DFT results

ScGaO3 [P63cm]
functional: DFT (r2SCAN)
total magnetic moment per formula unit: 0.00 μB

triclinic Ag₆BiF₁₂ [P-1]
functional: DFT (r2SCAN)
net magnetic moment per formula unit: 0.00 μB